Calculated properties

With r2SCAN+rVV10, we obtain for Y2TlCsTe4 (P6_3/mmc, No. 194) a magnetic moment of 0.00 μB per formula unit.
With PBE, we obtain for RbSnI3 (Pnma) a magnetic moment of 0.00 μB per formula unit.
Calculations on CsPO3 (P2_1, No. 4) with r2SCAN yield a magnetic moment of 0.00 μB per formula unit.
Calculations on Al6Zn6Y2Gd (Fmmm, No. 69) with PBEsol (remark: another spin order may be lower) yield a magnetic moment of 7.06 μB per formula unit.
With r2SCAN+rVV10, we obtain for CdMg3Te4 (P-4m2, No. 115) a magnetic moment of 0.00 μB per formula unit.
With r2SCAN+rVV10, we obtain for 1144-type Fe4SrCsAs4 a magnetic moment of 0.00 μB per formula unit.
With r2SCAN, we obtain for Al4Cu12Ge3SiS20 (P1, No. 1) a magnetic moment of 0.00 μB per formula unit.
With PBEsol, we obtain for FeCoPdIr (Pmmm) (remark: another spin order may be lower) a magnetic moment of 4.82 μB per formula unit.
With HSE06, we obtain for UW9O30 (Pmma) a magnetic moment of 0.00 μB per formula unit.
With r2SCAN, we obtain for Ni3FeMn4 (Pmmm, No. 47) (remark: another spin order may be lower) a magnetic moment of 17.73 μB per formula unit.
Calculations on SrPd2Sb2 (P4/nmm) with r2SCAN yield a magnetic moment of 0.00 μB per formula unit.
With r2SCAN+rVV10, we obtain for MnNaAs (P4/nmm, No. 129) a magnetic moment of 0.00 μB per formula unit.
Calculations on CuGeSiBAs4 (I-4) with r2SCAN yield a magnetic moment of 0.00 μB per formula unit.
Calculations on Ba6Mn5O15 (R32) with r2SCAN+U yield a magnetic moment of 0.00 μB per formula unit.
Calculations on Nb5Ta3Al8Sr16O48 (P4/mmm, No. 123) with HSE06 yield a magnetic moment of 0.00 μB per formula unit.
With r2SCAN+rVV10, we obtain for Ti2O3F (Amm2, No. 38) a magnetic moment of 1.00 μB per formula unit.
Calculations on LaSb3Te6 (P2_1/m, No. 11) with r2SCAN+rVV10 yield a magnetic moment of 0.00 μB per formula unit.
With WC, we obtain for cubic RuSrO3 (Pm-3m, No. 221) (remark: doubtful) a magnetic moment of 1.46 μB per formula unit.
With HSE06+D3, we obtain for Ti2TmNaO6 (Pmn2_1, No. 31) (remark: 4f moments left out) a magnetic moment of 0.00 μB per formula unit.
Calculations on Ga7AgGd8O24 (P-1, No. 2) with HSE06 (remark: the magnetic order is undecided) yield a magnetic moment of 0.00 μB per formula unit.
With r2SCAN+rVV10, we obtain for Ga12Rb2Se13 (Amm2, No. 38) a magnetic moment of 0.00 μB per formula unit.
Calculations on SnAlPd6Si (P-6, No. 174) with PBEsol yield a magnetic moment of 0.00 μB per formula unit.
Calculations on Cu2Ho3Si4 (P-62m, No. 189) with r2SCAN (remark: 4f moments left out) yield a magnetic moment of 0.00 μB per formula unit.
Calculations on ZnMnTe2 (R3m, No. 160) with PBEsol (remark: not the ground state) yield a magnetic moment of 4.96 μB per formula unit.